1. Ti2Sn3O10 [Pca2_1], (100) surface plane: r2SCAN surface energy σ 1.38 J m-2
2. Ti2BN [Pmma], (101) surface: r2SCAN surface energy σ 3.03 J m-2
3. K2ZnV2O7 [P4_2/mnm], (001) surface plane: r2SCAN+rVV10 (remark: may be polar) surface energy σ 1.39 J m-2
4. AgSn5 [Cmmm], (100) surface plane, 5.0 Å film: GAM (remark: doubtful: it includes the strain energy of another functional's geometry) surface energy σ 0.25 J m-2